Simulation summary

1. AuMnBa2Te2F3 (Cm): r2SCAN+rVV10 unit cell volume (36 atoms) 895.7 Å³, volume per atom 24.88 Å³
2. Ni2MoVZr2Hf2 (I4mm): BEEF-vdW (remark: doubtful) unit cell volume 279.8 Å³, number of atoms in the cell 16, volume per atom 17.48 Å³
3. GaSe (P-6m2): r2SCAN+rVV10 unit cell volume (Z = 4) 196.2 Å³
4. Pb3FeN3 (P63/m): PBEsol unit cell volume 256.8 Å³, number of atoms in the cell 14
5. Zr3ScAg4 (I4mm): OFR2 unit cell volume 312.1 Å³, number of atoms in the cell 16, volume per atom 19.51 Å³
6. Hf2Ga2O7 (C2/m): r2SCAN+rVV10 unit cell volume 268.4 Å³, number of formula units Z 2
7. WHfZrO6 (P312): HISS unit cell volume (9 atoms) 105.2 Å³
8. MoWO6 (P4/nmm): PBE unit cell volume 231.5 Å³, number of formula units Z 2
9. ScTiNO2 (Imma): PBEsol unit cell volume 211.0 Å³, number of formula units Z 4
10. HfTaB4 (P6/mmm): TM unit cell volume (Z = 1) 56.18 Å³
11. HAlO2 (Pa-3): PET-OMat-S (machine-learned potential) unit cell volume (16 atoms) 111.2 Å³, volume per atom 6.949 Å³
12. TlLaS2 (R-3m): PBEsol unit cell volume (hexagonal axes) 336.5 Å³, number of formula units Z 3, volume per atom 28.04 Å³
13. ZnCd2MgS4 (P3m1): revPBE unit cell volume 198.0 Å³, number of formula units Z 1
14. LiCsSiF6 (P3m1): r2SCAN0 unit cell volume 164.4 Å³, number of formula units Z 1
15. NiCoLa2I (P-6m2): r2SCAN unit cell volume (Z = 1) 130.2 Å³
16. FeMn2As (F-43m): PBEsol unit cell volume 178.7 Å³, number of formula units Z 4
17. Fe2CoNi2 (I4mm): EAM (force field) unit cell volume 112.6 Å³, number of formula units Z 2
18. Pt2SiS4 (R-3m): r2SCAN+rVV10 unit cell volume (hexagonal axes) 1329 Å³, number of formula units Z 9
19. Ti2SiGe (Pmmm): HSE06 unit cell volume 60.92 Å³, number of atoms in the cell 4, volume per atom 15.23 Å³
20. Al2AsSb (P3m1): SevenNet-0 (machine-learned potential) unit cell volume 106.7 Å³, number of atoms in the cell 4, volume per atom 26.67 Å³
21. Al4Ca3SrO10 (P1): rigid-ion Morse (force field) unit cell volume 208.0 Å³, number of formula units Z 1
22. SnRh2Ac (Cmcm): r2SCAN unit cell volume (16 atoms) 367.7 Å³
23. VTaN2 (Pmma): r2SCAN unit cell volume (Z = 2) 78.00 Å³
24. VF2 (P42/mnm): r2SCAN unit cell volume (6 atoms) 74.28 Å³